First-principles data

## SrAu2Si2 in I4/mmm
HSE06 results
remark: doubtful: it includes the strain energy of another functional's geometry
energy of formation: -0.5 eV per atom

## Sc6VBi2 in P-62m
r²SCAN results
nearest neighbours (Sc–V): 2.76 Å
nearest neighbours (Sc–Bi): 3.04 Å